Simulation summary

r²SCAN predicts that IrHgIn₃ (space group Pm3̄m) has an orbital-resolved DOS at EF for Ir 5d (eV⁻¹ per Ir atom) of 0.35, an orbital-resolved DOS at EF for Hg 5d (eV⁻¹ per Hg atom) of 0.003, an orbital-resolved DOS at EF for In 5s (eV⁻¹ per In atom) of 0.011 and an orbital-resolved DOS at EF for In 5p (eV⁻¹ per In atom) of 0.25. r²SCAN gives MgFe₂Rh₄Al (space group P4/mmm) a μ_0M_s of 0.97 T and a spin polarization at EF of 71 %. r2SCAN+rVV10 gives TaIrCo₄ (space group F4̄3m) a net magnetic moment μ of 1.2 μB/atom. r²SCAN predicts that SrPd₃Sn (space group Imma) has a wavelength of the dip in reflectivity of 620 nm and a R at the reflectance dip of 48 %. r2SCAN+rVV10 predicts that AgTe₂ (space group Pa3̄) has an elastic shear modulus of 17 GPa and a tensile modulus of 46 GPa. r²SCAN gives DyCuAl (space group P6̄2m) a product of resistivity and electron mean free path along the least favourable axis of 17.8 ×10⁻¹⁶ Ω m². r2SCAN+U gives olivine LiNiAsO₄ a number of electrons in occupied 2p states per O atom of 5.1 and an occupied O 2p band center relative to the valence band maximum of -2.73 eV. r²SCAN gives Cd_W in barium tungstate (space group C2/c) (1 in 4) a unit-cell parameter a of 8.142 Å, a lattice constant b of 12.79 Å, a lattice parameter c of 5.877 Å, an average distance from the dopant site to its 4 nearest neighbors of 2.202 Å and a relative change in volume per atom of 1.466 %. r²SCAN gives Rh₇Pt₃ (space group C2/m) a reflectivity at 450 nm of 77 %, a reflectivity at 550 nm of 81 %, a reflectivity at 633 nm of 82 % and a reflectivity at 650 nm of 82 %. SevenNet-l3i5+D3(BJ) (machine-learned potential) gives CaZr2TeO8 (space group Cmmm) (+1.5% biaxial strain in the (001) plane) (remark: without LO-TO splitting) a highest-frequency Γ mode without LO–TO splitting of 748 1/cm. r²SCAN predicts that AgSc(SO₄)₂ (space group C2/m) has an energy separation ΔE to the next valence band of 0.46 eV. r²SCAN gives SrZrN₂ (space group I4̄2d) an unsigned quadrupole coupling constant (QCC) of Zr of 35.4 MHz, a highest nuclear quadrupole resonance frequency of zirconium of 10.6 MHz, an electric field gradient (EFG) Vzz at nitrogen nuclei of 2.25 ×10²¹ V/m², a η of the EFG at N of 0.77, an unsigned quadrupole coupling constant (QCC) of N of 1.11 MHz and a highest nuclear quadrupole resonance frequency of nitrogen of 1.05 MHz. r2SCAN+D3(BJ) gives the (110) surface of Cu2HgSiSe2Te2 (space group Fmm2) (14.8 Å film) a calculated band gap of 0.0 eV. r²SCAN predicts that YPd₄Au₃ (space group Pmma) has a NN Pd–Au separation of 2.76 Å and a NN Y–Pd separation of 2.89 Å. HSE06 predicts that Li₄RaAs₂ (space group R3̄m) has a calculated band gap of 1.2 eV. r2SCAN+rVV10 gives r-boron nitride (space group R3m) (at 1.5 GPa) an effective mass of electrons of 0.47 m_e. r2SCAN+U+rVV10 gives CsMgMnCl₆ (space group C2) an average volume per atom of 30 Å^3/atom. r²SCAN gives Ca2Pt3Al (space group R-3m) an average QTAIM atomic volume of Ca of 12.7 Å³, an average QTAIM atomic volume of Pt of 25.9 Å³ and an average QTAIM atomic volume of Al of 7.8 Å³. r2SCAN+U+rVV10 predicts that Rb₂MoIBr₅ (space group I4mm) has an E_f of -1.3 eV per atom. r2SCAN with HSE06 band edges predicts that F_Se in Cu₂ZnGeSe₂S₂ (space group Pmn2₁) (in the growth that favours it most) has a defect formation enthalpy with the Fermi energy at midgap of 1.49 eV. r2SCAN+U gives CaCo(CO₃)₂ (space group R3̄) (at 300 K) a grain-interior phonon thermal conductivity parallel to a at 100 nm grain size of 4.7 W/(m K), a grain-interior phonon thermal conductivity parallel to b at 100 nm grain size of 4.7 W/(m K) and a phonon thermal conductivity in the c direction inside one 100 nm grain of 3.5 W/(m K). r2SCAN+U gives Cu2(AsO4)Cl (space group P21/m) a mean net atomic charge of Cu from Bader analysis of 1.25 e, a mean net atomic charge of As from Bader analysis of 2.84 e, a mean net atomic charge of O from Bader analysis of -1.19 e and a mean net atomic charge of Cl from Bader analysis of -0.58 e. r2SCAN with spin–orbit coupling predicts that Ca₂TeI₂ (space group P3̄m1) has a spin-orbit split-off energy of 0.82 eV, a spin splitting of the valence band of 0.00 meV, a valence-band spin-splitting coefficient α of 0.00 eV Å, a spin splitting of the conduction band of 0.00 meV and a spin-splitting coefficient αCB of 0.00 eV Å. r2SCAN+rVV10 shifted to the HSE06 gap predicts that Tl₄CePm₃S₈ (space group R3̄m) (remark: 4f levels left out) has a calculated absorption threshold measured from the band-gap energy of 1.83 eV, a direct absorption onset at α = 10 μm⁻¹ of 4.70 eV, a direct-transition absorption coefficient α(589 nm) of 0.00 per μm and a theoretical maximum power conversion efficiency of a 0.5 μm thick solar cell from direct absorption of 5.5 %. PBEsol+DMFT predicts that Ni₃Ag₂In (space group C2) (at 10 GPa) has a maximum dynamically screened moment of a d shell in the paramagnetic state of 0.206 Bohr magnetons, a largest equal-time local magnetic moment of any d shell of 0.981 Bohr magnetons and a QP mass enhancement of 1.762. r²SCAN predicts that LiNi₂P₂ (space group I4/mmm) has an orbital-resolved DOS at EF for Ni 3d (eV⁻¹ per Ni atom) of 0.69 and an orbital-resolved DOS at EF for P 3p (eV⁻¹ per P atom) of 0.39. r²SCAN gives Sr2Pt3O8 (space group R-3m) (at 300 K) an ω at 50% κph accumulation of 61 1/cm and an ω at 90% κph accumulation of 169 1/cm. r²SCAN predicts that Ni12Pd2Ge7 (space group P-6) has an E_f of -0.3 eV per atom. r²SCAN predicts that Sr5In2Bi (space group I4/mcm) has a number of electrons in occupied 5s states per In atom of 1.5, an occupied In 5s band centre relative to EF of -5.16 eV, a number of electrons in occupied 5p states per In atom of 3.3, an occupied In 5p band centre relative to EF of -1.03 eV, a number of electrons in occupied 6s states per Bi atom of 1.9 and an occupied Bi 6s band centre relative to EF of -10.51 eV. HSE06 predicts that Se on Si's site in amorphous Si3N4 (remark: this method missed its lab check in oxides; a learned potential made the glass) has a spread (1σ) across sites of the vertical defect level above Ev for charge +1 to 0 of 0.57 eV and a spread (1σ) across sites of the vertical defect level above Ev for charge -1 to 0 of 0.44 eV. r²SCAN gives Hf2Pd3Pt (space group P4mm) a DOS at EF with SOC of 0.57 per eV per atom. r2SCAN+rVV10 gives VW₃Se₈ (space group P6̄m2) (at 300 K) a median speed of heat-carrying phonons along the highest-κ direction of 2.2 km/s and a median relaxation time τ of the heat carriers in the direction of maximum thermal conductivity of 42 ps.